We ran rVV10 on NbOBr2I in C2/m and found that its V/N is 27.9 A^3/atom.
We ran HSE06 on SrYbZn₂O₄ in P2₁/c, No. 14 and found that its calculated band gap is 0.33 eV.
We ran r²SCAN on La₂MgPt₃Ge₄ in P-4m2, No. 115 and found that its reflectivity at 450 nm is 43 %, its reflectivity at 550 nm is 44 %, its reflectivity at 633 nm is 43 % and its reflectivity at 650 nm is 44 %.
When Hf₂C in R-3m, No. 166 is calculated with r²SCAN, the product of resistivity and electron mean free path along the least favourable axis is 15.0 ×10⁻¹⁶ Ω m².
We ran rVV10 on a sheet of GeSeTe in Pmm2 (1 layer) and found that its cleaving energy is 0.49 J m-2.
When moskvinite-(Y) (KNa₂YSi₆O₁₅) (temp. 300 K) is calculated with r²SCAN, the force from third-order IFCs as % of that from second-order IFCs at classical thermal displacements is 14 and the percentage contribution of tunneling to thermal conductivity is 27.
When Zr₂CO in Pmma, No. 51 is calculated with PBEsol, the lowest zone-center optical phonon frequency (negative if imaginary) is 170.0 cm-1, the total EPC strength λ is 0.358 and the 300 K electron mean free path is 7.958 nm.
When CsCuS₆ in P-1, No. 2 is calculated with r2SCAN+rVV10, the band-gap shift per unit pressure is -110 meV/GPa, the calculated volume deformation potential of the band gap aV is 2.04 eV, the calculated logarithmic volume derivative of the minimum direct bandgap is 2.03 eV and the hydrostatic bulk modulus is 18.6 GPa.